[r2SCAN with HSE06 band edges] BiScO₃ (C2/c, No. 15), F substituting for O (F_O), Wyck. 8f, x/a = 0.15, y/b = 0.03, z/c = 0.83: number of unpaired electrons in the +1 charge state = 0.00, number of unpaired electrons in the 0 charge state = 1, number of unpaired electrons in the -1 charge state = 0.00